First-principles data

According to r²SCAN, orthorhombic La-Mg-Cu compound LaMg₇Cu₅ (space group Imm2, no. 44) has a width of hyperbolic range of 0.00 eV and a mean interband ε2 from 800 to 2500 nm of 55.

At the r²SCAN level, monoclinic AlBGa₄N₄Sb₂ (space group Cm, no. 8) shows a formation energy of -0.11 eV per atom.

At the r2SCAN shifted to the HSE06 gap level, monoclinic thallium neptunium oxide (TlNpO₄) (space group C2/c, no. 15) shows a refractive index at long wavelengths of 2.22, an electronic permittivity of 4.91, a refractive index at 589 nm of 2.32, a birefringence at long wavelengths of 0.216, a birefringence at 589 nm of 0.234 and a Abbe number of 14.

At the r2SCAN+rVV10 level, rhombohedral AtBiCa₂ (space group R-3m, no. 166) shows a mean Bader basin volume (Ca) of 16.2 Å³, a mean Bader basin volume (Bi) of 56.1 Å³ and a mean Bader basin volume (At) of 57.0 Å³.